First-principles data

crystal; space group; method; remark; result
rhombohedral CaBi2TiO6; R3, rhombohedral; r2SCAN; -; "energy above hull 64 meV/atom; cohesive energy 5.14 eV/atom; density 7.09 g/cm³; formation energy with spin-orbit coupling -2.209 eV/atom"
orthorhombic BaAg2CrS4; I222, orthorhombic; r2SCAN; -; "energy above hull 73 meV/atom; cohesive energy 3.84 eV/atom; density 4.72 g/cm³"
orthorhombic Ca2Cu3O5; Immm, orthorhombic; r²SCAN+U; -; "energy above hull 52 meV/atom; density 5.17 g/cm³"
monoclinic Ra2HOAt; C2/m, monoclinic; r²SCAN+rVV10; -; "energy above hull 0.0 meV/atom; density 7.16 g/cm³; formation energy with spin-orbit coupling -1.775 eV/atom"
orthorhombic Eu(SO4)F; Pnma, orthorhombic; r2SCAN; -; "energy above hull 0.0 meV/atom; cohesive energy 4.95 eV/atom; density 4.55 g/cm³"
monoclinic CsYBeF6; P21/m, monoclinic; r2SCAN; -; "energy above hull 0.0 meV/atom; cohesive energy 5.43 eV/atom; density 4.33 g/cm³"
rhombohedral Ba3SmInS6; R-3c, rhombohedral; r²SCAN+rVV10; 4f levels left out; "energy above hull 0.0 meV/atom; density 4.90 g/cm³"
TlAlIrO6; P-31c; r2SCAN; -; "energy above hull 62 meV/atom; cohesive energy 4.74 eV/atom; density 8.33 g/cm³; formation energy with spin-orbit coupling -1.423 eV/atom"